Computed values

## BaMgBiF in P4/nmm
r²SCAN+rVV10 results
volume of the unit cell: 211.4 Å³
number of formula units Z: 2

## SrFeSn$_2$O$_6$ in P6$_3$/mcm
r²SCAN+U results
volume of the unit cell: 298.6 Å³
number of formula units Z: 2

## Ti2N2O in I4/mmm
WC results
volume of the unit cell (Z = 2): 140.6 Å³
volume per atom: 14.06 Å³

## Mg$_4$B$_6$O$_{13}$ in I$\bar{4}$3m
DFT (r2SCAN) results
volume of the unit cell: 418.6 Å³
number of formula units Z: 2

## ZrCo$_2$P$_2$ in I4/mmm
SOGGA results
volume of the unit cell: 123.1 Å³
number of formula units Z: 2

## CuSiPS in R3m
DFT-PBEsol results
volume of the unit cell (hexagonal axes, Z = 3): 209.1 Å³

## Ga$_4$Se$_3$S in P3m1
PET-OMAD-S+D3(BJ) (machine-learned potential) results
volume of the unit cell: 177.3 Å³
number of atoms in the cell: 8

## Co2CuAl in I4/mmm
EAM (force field) results
volume of the unit cell (8 atoms): 100.3 Å³

## Ti$_3$ZnIn$_2$ in P4/mmm
HSE12s results
volume of the unit cell: 106.8 Å³
number of formula units Z: 1
volume per atom: 17.80 Å³

## Zn$_4$Se$_2$STe in I$\bar{4}$2m
Stillinger-Weber (force field) results
volume of the unit cell: 376.4 Å³
number of atoms in the cell: 16

## Ca$_4$Ir$_2$Pt$_2$AlGa in C2
MACE-MPA-0 (machine-learned potential) results
volume of the unit cell (20 atoms): 423.5 Å³
volume per atom: 21.17 Å³

## VTa2NbO8 in Cmm2
SevenNet-0 (machine-learned potential) results
volume of the unit cell: 289.7 Å³
number of formula units Z: 2